{"compound": "Al₃Cu₂Fe", "space_group": "P4/mmm", "method": "r2SCAN meta-GGA", "Fe 3d partial density of states at the Fermi level per eV per Fe atom": 0.34, "Cu 3d partial density of states at the Fermi level per eV per Cu atom": 0.042, "Al 3p partial density of states at the Fermi level per eV per Al atom": 0.13}
{"compound": "AuCuY₂", "space_group": "Fm3̄m", "method": "DFT (PBEsol)", "incompressibility [GPa]": 88}
{"compound": "(110)-oriented SSb₄Sc₅ surface", "space_group": "I4/mmm", "system": "11.4 Å film", "method": "DFT (PBEsol)", "surface energy γ [J m⁻²]": 0.54}
{"compound": "AgPd2S4", "space_group": "Fd-3m", "method": "r2SCAN meta-GGA", "lightness in the CIE L*a*b* color space": 76, "a*": 1, "b* (CIELAB color)": 4, "C*": 4}
{"compound": "La2MgNbO6", "space_group": "P21/c", "method": "r2SCAN meta-GGA", "root-mean-square displacement of lanthanum atoms along a at 298 K [Å]": 0.075, "rms vibrational amplitude of La in the b direction at 298 K [Å]": 0.077, "√⟨u_c²⟩ of La at 298 K [Å]": 0.074, "root-mean-square displacement of magnesium atoms along a at 298 K [Å]": 0.070, "rms vibrational amplitude of Mg in the b direction at 298 K [Å]": 0.072, "√⟨u_c²⟩ of Mg at 298 K [Å]": 0.068}
{"compound": "chalcopyrite silver indium telluride", "method": "HSE06, corrected for spin-orbit coupling", "calculated bandgap energy [eV]": 0.75, "observed": "band gap = 0.96 eV (chalcopyrite)"}
{"compound": "Mg₃S₂Te", "space_group": "P3̄m1", "system": "-3% uniaxial strain along [11-20]", "method": "HSE06 hybrid DFT", "calculated min. direct gap [eV]": 1.512, "strain-induced change in total energy [meV atom⁻¹]": 6.780, "longitudinal stress in uniaxial tension (+) or compression (−) [GPa]": -3.668}
{"compound": "CrNi5Ir6", "space_group": "C2/m", "method": "r2SCAN meta-GGA", "DOS at the Fermi level (SOC included) [per eV per atom]": 1.07, "binding energy per atom relative to free atoms (SOC included) [eV/atom]": 5.40}
{"compound": "ordered Ge₀.₄₃₇₅Si₀.₅₆₂₅", "space_group": "P1", "method": "r2SCAN meta-GGA", "stiffness matrix element C11 [GPa]": 179, "stiffness matrix element C12 [GPa]": 25.5, "stiffness matrix element C13 [GPa]": 53.7, "stiffness matrix element C22 [GPa]": 179, "stiffness matrix element C23 [GPa]": 53.6, "stiffness matrix element C33 [GPa]": 150}
{"compound": "HgMg₂Se₅Zn₂", "space_group": "C2", "system": "temperature: 300", "method": "r²SCAN+rVV10", "lattice contribution to the thermal conductivity at 300 K, maximized over direction (Boltzmann equation, r2SCAN functional) [W/mK]": 2.38, "isotope-pure κph at T = 300 K, averaged over directions (BTE, r2SCAN) [W/mK]": 2.31, "relative weight of four-phonon processes in the scattering of heat-conducting phonons at 300 K (r2SCAN Boltzmann transport) [%]": 21.0, "Λ50 at 300 K (phonon BTE, r2SCAN) [nm]": 91.5, "r2SCAN phonon thermal conductivity in the a direction at 300 K from Boltzmann transport theory [W/mK]": 2.36, "lattice thermal conductivity along the b axis at 300 K (BTE, r2SCAN) [W/mK]": 2.20}
{"compound": "CoB (cobalt monoboride)", "space_group": "Pnma", "system": "Zn at infinite dilution", "method": "r2SCAN meta-GGA", "enthalpy of solution of Zn [eV]": 1.38, "solution energy of Zn at the solubility limit [eV]": 1.38, "Zn impurity relaxation volume Ω_rel [Å³]": 3.7}
{"compound": "PtSnSe4", "space_group": "P2/m", "system": "at 600 K", "method": "r²SCAN+rVV10", "size of cubic forces relative to harmonic forces in per cent for classical thermal motion": 21, "percent of heat-carrying phonon scattering due to four-phonon processes": 8, "percentage contribution of tunneling to thermal conductivity": 1}
{"compound": "BiSeCl (bismuth selenochloride)", "space_group": "P6₃mc", "method": "optB86b-vdW", "volume per atom [A^3/atom]": 29.7}
{"compound": "K₂PbSnTe₄", "space_group": "I4̄2m", "system": "Sn-119 Mossbauer data", "method": "r²SCAN+rVV10", "δ(Sn) relative to CaSnO₃ or SnO₂ [mm/s]": 1.84, "ΔEQ(Sn) [mm/s]": 0.11, "EFG Vzz (Sn) [×10²¹ V/m²]": -1.38, "EFG asymmetry (Sn)": 0.00}
{"compound": "BaAg2SnAs", "space_group": "I4mm", "method": "r²SCAN+rVV10", "mass density [g cm⁻³]": 7.33}
{"compound": "Zn4Se3S", "space_group": "P-43m", "system": "Ho on Zn's site", "method": "r²SCAN with HSE06 band edges", "remark": "4f levels left out", "(0/1+) defect level above the top of the valence band [eV]": 2.56, "(0/1+) defect level below the bottom of the conduction band [eV]": 0.02}